{"formula": "platinum indium selenide (Pt₂InSe₃)", "sg": "P3̄m1, trigonal", "xc": "HSE06", "theoretical electronic band gap Eg with SOC included [eV]": 0.00}
{"formula": "C8H4N2S2", "sg": "P21/c", "xc": "HSE06", "theoretical smallest direct gap [eV]": 3.73, "theoretical electronic band gap Eg with SOC included [eV]": 3.72}